Calculated properties

Q: What does r²SCAN+rVV10 give for Cd1 Mg4 Te5 [P3m1]?
A: The energy above hull (E_hull) is 1 meV per atom, the E_coh is 3.04 eV atom⁻¹, the mass density is 4.18 g/cm³ and the ΔEf with SOC is -0.916 eV atom⁻¹.

Task: estimate the r2SCAN result for O6 Sn1 Sr2 Zr1 [P2_1/c].
Answer: energy above hull (E_hull) 0.0 meV per atom, E_coh 6.01 eV atom⁻¹, mass density 5.89 g/cm³ and ΔEf with SOC -3.050 eV atom⁻¹

Task: estimate the r2SCAN result for O12 Rb2 Si4 U1 [P-1].
Answer: energy above hull (E_hull) 0.0 meV per atom, E_coh 6.14 eV atom⁻¹, mass density 3.97 g/cm³ and ΔEf with SOC -3.008 eV atom⁻¹

Task: estimate the r2SCAN result for In1 Na2 O4 Y1 [P2/m].
Answer: energy above hull (E_hull) 33 meV per atom, E_coh 4.94 eV atom⁻¹ and mass density 4.98 g/cm³

Q: What does r²SCAN+rVV10 give for MgCl2·4H2O [Pbcn]?
A: The energy above hull (E_hull) is 0.0 meV per atom, the E_coh is 3.66 eV atom⁻¹ and the mass density is 1.76 g/cm³.

Task: estimate the r²SCAN+rVV10 result for Ca2TeAt2 [P-3m1].
Answer: energy above hull (E_hull) 2 meV per atom, mass density 5.40 g/cm³ and ΔEf with SOC -1.624 eV atom⁻¹

Task: estimate the r²SCAN+U result for Ac1 Cs3 Np2 O9 [P-3m1].
Answer: energy above hull (E_hull) 45 meV per atom and mass density 7.67 g/cm³

Task: estimate the r²SCAN+rVV10 result for Ba3 S9 U2 V1 [P-3m1].
Answer: energy above hull (E_hull) 15 meV per atom, E_coh 5.39 eV atom⁻¹, mass density 5.33 g/cm³ and ΔEf with SOC -1.985 eV atom⁻¹

Q: What does r²SCAN+rVV10 give for C14H21BrO3 [P2_1]?
A: The energy above hull (E_hull) is 213 meV per atom, the E_coh is 4.46 eV atom⁻¹ and the mass density is 1.72 g/cm³.

Task: estimate the r²SCAN+rVV10 result for Cs2 La2 Se6 Zr1 [C2/m].
Answer: energy above hull (E_hull) 42 meV per atom, E_coh 4.86 eV atom⁻¹ and mass density 4.67 g/cm³

Task: estimate the r²SCAN+rVV10 result for Mg2TeSe [I-42d].
Answer: energy above hull (E_hull) 22 meV per atom, E_coh 3.44 eV atom⁻¹, mass density 3.59 g/cm³ and ΔEf with SOC -1.223 eV atom⁻¹

Task: estimate the r²SCAN+rVV10 result for Cl4 Cs2 Eu1 [I4/mmm].
Answer: energy above hull (E_hull) 25 meV per atom, E_coh 3.84 eV atom⁻¹ and mass density 3.52 g/cm³

Q: What does r²SCAN+U give for Ni1 O7 P2 [R-3]?
A: The energy above hull (E_hull) is 189 meV per atom and the mass density is 3.33 g/cm³.

Q: What does r2SCAN give for S5 Sm2 Zr1 [Pnma] (remark: 4f levels left out)?
A: The energy above hull (E_hull) is 0.0 meV per atom and the mass density is 5.43 g/cm³.

Task: estimate the r²SCAN+rVV10 result for Cs2 Ni1 Sb2 [Cmcm].
Answer: energy above hull (E_hull) 28 meV per atom, E_coh 2.88 eV atom⁻¹, mass density 5.17 g/cm³ and ΔEf with SOC -0.471 eV atom⁻¹

Q: What does r2SCAN give for Ag2 Cs1 O4 V1 [I-42m]?
A: The energy above hull (E_hull) is 36 meV per atom, the E_coh is 4.42 eV atom⁻¹ and the mass density is 5.76 g/cm³.

Q: What does r²SCAN+rVV10 give for Ba2 Bi1 O1 Rb1 [P4/mmm]?
A: The energy above hull (E_hull) is 40 meV per atom, the E_coh is 3.79 eV atom⁻¹, the mass density is 6.05 g/cm³ and the ΔEf with SOC is -1.639 eV atom⁻¹.

Q: What does r²SCAN+U give for Nd3 O12 Ti4 [Pnma] (remark: 4f levels left out)?
A: The energy above hull (E_hull) is 0.0 meV per atom, the mass density is 5.90 g/cm³ and the M_tot (excl. 4f) is 0.00 μB per formula unit.

Task: estimate the r²SCAN+rVV10 result for CuMgCl3 [P21/m].
Answer: energy above hull (E_hull) 42 meV per atom, E_coh 3.53 eV atom⁻¹ and mass density 3.10 g/cm³

Q: What does r²SCAN+rVV10 give for GaF3·3H2O [R3m]?
A: The energy above hull (E_hull) is 0.0 meV per atom, the E_coh is 3.84 eV atom⁻¹ and the mass density is 2.68 g/cm³.

Q: What does r2SCAN give for Ba4 O12 Ti3 Zr1 [R-3m]?
A: The energy above hull (E_hull) is 25 meV per atom, the E_coh is 6.53 eV atom⁻¹ and the mass density is 5.74 g/cm³.

Q: What does r²SCAN+rVV10 give for Fr2 Ga2 S3 Se1 [P1]?
A: The energy above hull (E_hull) is 1 meV per atom, the mass density is 4.92 g/cm³ and the ΔEf with SOC is -1.203 eV atom⁻¹.

Q: What does r2SCAN give for strontium metatantalate [P-31m]?
A: The energy above hull (E_hull) is 36 meV per atom, the E_coh is 7.12 eV atom⁻¹, the mass density is 6.98 g/cm³ and the ΔEf with SOC is -3.257 eV atom⁻¹.

Task: estimate the r2SCAN result for Au1 Se2 Y1 [Ima2].
Answer: energy above hull (E_hull) 88 meV per atom, E_coh 4.47 eV atom⁻¹, mass density 7.71 g/cm³ and ΔEf with SOC -1.312 eV atom⁻¹